Calculated properties

Cs2P3 (Fmmm) | r2SCAN+rVV10 | unit cell volume (40 atoms): 1400 Å³
La3Al4Ge2 (P-62m) | r²SCAN | unit cell volume: 207.9 Å³ | number of formula units Z: 1
CoRh2Se4 (C2/m) | PBEsol | unit cell volume (14 atoms): 237.0 Å³ | volume per atom: 16.93 Å³
Na7Fe3O8 (P-1) | r2SCAN+U | unit cell volume (36 atoms): 484.2 Å³
CuMgWMoO8 (P-1) | r²SCAN | unit cell volume (24 atoms): 262.6 Å³
HfPtGe (Pnma) | r²SCAN | unit cell volume (Z = 4): 200.8 Å³ | volume per atom: 16.73 Å³
NbPt3S8 (P-3m1) | HSE06+D3(BJ) | unit cell volume: 218.1 Å³ | number of atoms in the cell: 12
Lu2Mn3NiSn4 (C222) | r²SCAN (remark: doubtful) | unit cell volume (Z = 2): 421.8 Å³
CoCrF6 (P-1) | r2SCAN+U | unit cell volume: 92.80 Å³ | number of atoms in the cell: 8 | volume per atom: 11.60 Å³
Bi3GaSe6 (R3m) | PET-OMAD-S+D3(BJ) (machine-learned potential) | unit cell volume (hexagonal axes): 740.3 Å³ | number of atoms in the cell: 30
α-MoB2 | PBE | unit cell volume (Z = 1): 26.43 Å³
KCaScF6 (P-6) | HSE06 | unit cell volume: 111.6 Å³ | number of atoms in the cell: 9 | volume per atom: 12.40 Å³
La2MnZrS6 (P21/c) | r²SCAN | unit cell volume (20 atoms): 453.8 Å³
ZnTiO3 (Cmc2_1) | PBEsol | unit cell volume: 209.4 Å³ | number of atoms in the cell: 20
CdI2-type PdTe2 | rev-vdW-DF2 | unit cell volume: 74.09 Å³ | number of atoms in the cell: 3
CdBe2S2Se (C222) | PBEsol | unit cell volume (Z = 2): 199.2 Å³
LiNbCo2 (Fm-3m) | r²SCAN | unit cell volume: 203.4 Å³ | number of formula units Z: 4
GaB3N2P2 (Amm2) | PET-OMAD-S (machine-learned potential) | unit cell volume (Z = 2): 165.8 Å³
wolframite-type FeMoO4 (P2/c) | r2SCAN+U | unit cell volume (Z = 2): 129.5 Å³
Ag2InGaS4 (I-4) | PBE+D3(BJ) | unit cell volume: 365.6 Å³ | number of atoms in the cell: 16 | volume per atom: 22.85 Å³
BiCoGaO6 (P321) | r2SCAN+U+rVV10 | unit cell volume: 284.3 Å³ | number of formula units Z: 3
C54 TiSi2 | LDA | unit cell volume: 324.9 Å³ | number of formula units Z: 8 | volume per atom: 13.54 Å³
Mn4PdNi5 (Pmmm) | SevenNet-l3i5 (machine-learned potential) (remark: doubtful: it relaxed to a cell whose proportions differ from the given one's by over 8%) | unit cell volume: 122.8 Å³ | number of atoms in the cell: 10
calcite-type CoCO3 | AM05 | unit cell volume (hexagonal axes): 270.6 Å³ | number of formula units Z: 6 | volume per atom: 9.020 Å³